{"formula": "Ba7Au5", "sg": "No. 12", "xc": "r²SCAN", "cell volume V (Z = 2) [Å³]": 977.0}
{"formula": "TiSiO4 (titanium orthosilicate)", "sg": "No. 65", "xc": "GGA-PBE", "cell volume V [Å³]": 111.8, "number of atoms in the cell": 12, "volume per atom [Å³]": 9.314}
{"formula": "In6Se7", "sg": "P21/m", "xc": "PET-OMat-S (machine-learned potential)", "cell volume V [Å³]": 707.3, "number of atoms in the cell": 26}
{"formula": "Sr2Pt2Sn", "sg": "No. 15", "xc": "GGA-PBEsol", "cell volume V (Z = 4) [Å³]": 487.2}
{"formula": "monazite lanthanum phosphate", "xc": "revPBE", "cell volume V (Z = 4) [Å³]": 325.0}
{"formula": "Na2TlBiI4Br2", "sg": "P1", "xc": "GGA-PBEsol", "cell volume V (10 atoms) [Å³]": 382.1}
{"formula": "sphalerite-type cadmium telluride", "xc": "GGA-PBEsol", "cell volume V [Å³]": 273.2, "number of atoms in the cell": 8}
{"formula": "Mg8Zn8Sn7Ge9AsN31", "sg": "No. 1", "xc": "HSEsol", "cell volume V [Å³]": 796.8, "number of formula units Z": 1, "volume per atom [Å³]": 12.45}
{"formula": "C32H26CrN6S8", "sg": "No. 2", "xc": "r²SCAN+rVV10", "cell volume V (Z = 1) [Å³]": 866.5}
{"formula": "CaSc4Ga5", "sg": "No. 123", "xc": "PET-OMAD-S (machine-learned potential)", "cell volume V [Å³]": 190.5, "number of formula units Z": 1}
{"formula": "ZnBe4PoTe4", "sg": "No. 160", "xc": "r²SCAN", "cell volume V (hexagonal axes, 30 atoms) [Å³]": 730.2}
{"formula": "KSe3I", "sg": "No. 160", "xc": "GGA-PBEsol", "cell volume V (hexagonal axes, 15 atoms) [Å³]": 547.1, "volume per atom [Å³]": 36.48}
{"formula": "MgAl2Se4", "sg": "No. 121", "xc": "r²SCAN", "cell volume V [Å³]": 354.1, "number of formula units Z": 2, "volume per atom [Å³]": 25.29}
{"formula": "rock-salt aluminum phosphide", "sg": "No. 225", "xc": "optB88-vdW", "cell volume V [Å³]": 131.4, "number of atoms in the cell": 8}
{"formula": "TiSi2O6", "sg": "No. 15", "xc": "r²SCAN", "cell volume V (Z = 4) [Å³]": 419.9}
{"formula": "Al4P3As", "sg": "Cm", "xc": "r²SCAN+D3(BJ)", "cell volume V [Å³]": 333.5, "number of formula units Z": 2}
{"formula": "Ti2Ag", "sg": "No. 139", "xc": "PET-MAD-S 1.6 (machine-learned potential)", "cell volume V (6 atoms) [Å³]": 102.7}
{"formula": "GaAlC", "sg": "No. 216", "xc": "r²SCAN+SOC", "cell volume V (12 atoms) [Å³]": 164.9}
{"formula": "Co3TeSe2", "sg": "No. 59", "xc": "r²SCAN", "cell volume V (12 atoms) [Å³]": 266.4}
{"formula": "Cu3Ni2S12", "sg": "P2/m", "xc": "r²SCAN+rVV10", "cell volume V [Å³]": 282.0, "number of atoms in the cell": 17, "volume per atom [Å³]": 16.59}
{"formula": "Zr5TiCr4Ga6", "sg": "Amm2", "xc": "GGA-PBE", "cell volume V (32 atoms) [Å³]": 545.0}
{"formula": "Fe2P2O7 (ferrous pyrophosphate)", "sg": "No. 2", "xc": "r²SCAN+U", "cell volume V (11 atoms) [Å³]": 123.3}
{"formula": "HfNi4Li", "sg": "F-43m", "xc": "TM", "cell volume V (Z = 4) [Å³]": 296.7, "volume per atom [Å³]": 12.36}
{"formula": "Ca3Zn2Cd2", "sg": "No. 71", "xc": "HSE", "cell volume V [Å³]": 378.9, "number of formula units Z": 2}